DFT results

We ran r²SCAN on AuPd₆Mn₂ [#69] and found that its E_hull is 14 meV atom⁻¹, its energy of cohesion is 4.17 eV/atom, its density of states at the Fermi level is 0.51 per eV per atom, its unrenormalised electronic heat capacity coefficient is 10.80 mJ/(mol K²), its ρ_calc is 11.52 g/cm^3 and its formation energy per atom including spin-orbit coupling is -0.338 eV/atom.
We ran r²SCAN on V₄La₃SrO₁₆ [#115] and found that its entropy of lattice vibrations at 50 K is 43 J/(mol K), its entropy of lattice vibrations at 100 K is 154 J/(mol K), its entropy of lattice vibrations at 200 K is 370 J/(mol K), its entropy of lattice vibrations at 298 K is 538 J/(mol K), its entropy of lattice vibrations at 600 K is 898 J/(mol K) and its entropy of lattice vibrations at 1000 K is 1188 J/(mol K).
When LaPdSi [I41md] is calculated with PBEsol+DMFT, the electronic specific-heat coefficient γ is 4.050 mJ/(mol K²).
We ran PBEsol+DMFT on a Ti₂HfN₂(010) slab [#71] (4.1 Å film) and found that its electronic specific-heat coefficient γ is 11.240 mJ/(mol K²).
We ran r²SCAN on InCa₃P₃ [#62] and found that its entropy of lattice vibrations at 50 K is 17.5 J/(mol K), its entropy of lattice vibrations at 100 K is 65.1 J/(mol K), its entropy of lattice vibrations at 200 K is 152.6 J/(mol K), its entropy of lattice vibrations at 298 K is 214.9 J/(mol K), its entropy of lattice vibrations at 600 K is 331.8 J/(mol K) and its entropy of lattice vibrations at 1000 K is 420.0 J/(mol K).
We ran r²SCAN on In₆ScCa [#123] and found that its E_hull is 26 meV atom⁻¹, its energy of cohesion is 2.96 eV/atom, its density of states at the Fermi level is 0.48 per eV per atom, its unrenormalised electronic heat capacity coefficient is 8.96 mJ/(mol K²) and its ρ_calc is 6.68 g/cm^3.
When Co₃Ir [#221] is calculated with PBEsol+DMFT, the electronic specific-heat coefficient γ is 47.88 mJ/(mol K²).
We ran r²SCAN on BiSn₄In₄ [#139] and found that its E_hull is 147 meV atom⁻¹, its energy of cohesion is 2.64 eV/atom, its density of states at the Fermi level is 0.46 per eV per atom, its unrenormalised electronic heat capacity coefficient is 9.72 mJ/(mol K²), its ρ_calc is 7.65 g/cm^3 and its formation energy per atom including spin-orbit coupling is 0.133 eV/atom.
When TaLaCa₂N₄ [#31] is calculated with r²SCAN, the entropy of lattice vibrations at 50 K is 15.2 J/(mol K), the entropy of lattice vibrations at 100 K is 49.6 J/(mol K), the entropy of lattice vibrations at 200 K is 119.2 J/(mol K), the entropy of lattice vibrations at 298 K is 176.8 J/(mol K), the entropy of lattice vibrations at 600 K is 299.2 J/(mol K) and the entropy of lattice vibrations at 1000 K is 396.8 J/(mol K).
We ran r2SCAN+rVV10 on Sn₂O(C₄O₄)·H₂O [#12] and found that its entropy of lattice vibrations at 50 K is 32 J/(mol K), its entropy of lattice vibrations at 100 K is 87 J/(mol K), its entropy of lattice vibrations at 200 K is 181 J/(mol K), its entropy of lattice vibrations at 298 K is 253 J/(mol K), its entropy of lattice vibrations at 600 K is 420 J/(mol K) and its entropy of lattice vibrations at 1000 K is 568 J/(mol K).
When half-Heusler BiCuMg [#216] is calculated with r²SCAN, the entropy of lattice vibrations at 50 K is 15.9 J/(mol K), the entropy of lattice vibrations at 100 K is 45.0 J/(mol K), the entropy of lattice vibrations at 200 K is 88.5 J/(mol K), the entropy of lattice vibrations at 298 K is 116.7 J/(mol K), the entropy of lattice vibrations at 600 K is 167.7 J/(mol K) and the entropy of lattice vibrations at 1000 K is 205.8 J/(mol K).
When TaYb₃O₆ [#12] is calculated with r²SCAN, the E_hull is 78 meV atom⁻¹, the energy of cohesion is 6.49 eV/atom, the density of states at the Fermi level is 1.23 per eV per atom, the unrenormalised electronic heat capacity coefficient is 28.9 mJ/(mol K²), the ρ_calc is 9.98 g/cm^3 and the formation energy per atom including spin-orbit coupling is -3.389 eV/atom.
We ran r²SCAN on Pd₂RuCoLa₈ [#10] and found that its E_hull is 93 meV atom⁻¹, its energy of cohesion is 4.53 eV/atom, its density of states at the Fermi level is 1.05 per eV per atom, its unrenormalised electronic heat capacity coefficient is 29.8 mJ/(mol K²) and its ρ_calc is 6.28 g/cm^3.
When Hg₂Th [#194] is calculated with r²SCAN, the E_hull is 0.0 meV atom⁻¹, the energy of cohesion is 2.65 eV/atom, the density of states at the Fermi level is 0.26 per eV per atom, the unrenormalised electronic heat capacity coefficient is 1.83 mJ/(mol K²), the ρ_calc is 13.55 g/cm^3 and the formation energy per atom including spin-orbit coupling is -0.450 eV/atom.
When Pd₅Mg₂ [#12] is calculated with r2SCAN, quasi-harmonic to first order, at constant pressure, with the electrons' part, if any, the heat capacity at constant pressure at 300 K (r2SCAN) is 172.2 J/(mol K).
When La2Zn3 [Fdd2] is calculated with r²SCAN, the E_hull is 67 meV atom⁻¹, the energy of cohesion is 2.76 eV/atom, the density of states at the Fermi level is 0.99 per eV per atom, the unrenormalised electronic heat capacity coefficient is 11.60 mJ/(mol K²) and the ρ_calc is 6.62 g/cm^3.
When Mn₃LaSr₂O₉ [#15] is calculated with r2SCAN+U, the E_hull is 3 meV atom⁻¹, the density of states at the Fermi level is 0.009 per eV per atom, the unrenormalised electronic heat capacity coefficient is 0.3 mJ/(mol K²) and the ρ_calc is 6.07 g/cm^3.
When AuRhBa₂ [#160] is calculated with PBEsol+DMFT, the electronic specific-heat coefficient γ is 5.220 mJ/(mol K²).
We ran r²SCAN on SrCa2Se3 [P-3m1] and found that its entropy S at T = 298.15 K is 220.02 J/(mol K).
We ran PBEsol+DMFT on ZnPdRhLi [#216] and found that its electronic specific-heat coefficient γ is 5.188 mJ/(mol K²).
When AlGa₄In₃Sr₂ [#115] is calculated with r²SCAN, the E_hull is 49 meV atom⁻¹, the energy of cohesion is 2.97 eV/atom, the density of states at the Fermi level is 0.22 per eV per atom, the unrenormalised electronic heat capacity coefficient is 5.1 mJ/(mol K²) and the ρ_calc is 5.69 g/cm^3.
We ran r2SCAN+rVV10 on U₂LiRb₃S₆ [#12] and found that its E_hull is 10 meV atom⁻¹, its energy of cohesion is 4.59 eV/atom, its density of states at the Fermi level is 0.18 per eV per atom, its unrenormalised electronic heat capacity coefficient is 4.9 mJ/(mol K²), its ρ_calc is 4.77 g/cm^3 and its formation energy per atom including spin-orbit coupling is -1.709 eV/atom.
We ran r²SCAN on Ga₂SrP₂ [#166] and found that its entropy of lattice vibrations at 50 K is 13.5 J/(mol K), its entropy of lattice vibrations at 100 K is 47.5 J/(mol K), its entropy of lattice vibrations at 200 K is 109.0 J/(mol K), its entropy of lattice vibrations at 298 K is 152.5 J/(mol K), its entropy of lattice vibrations at 600 K is 235.5 J/(mol K) and its entropy of lattice vibrations at 1000 K is 298.5 J/(mol K).
When NiMoAs [#189] is calculated with PBEsol+DMFT, the electronic specific-heat coefficient γ is 7.656 mJ/(mol K²).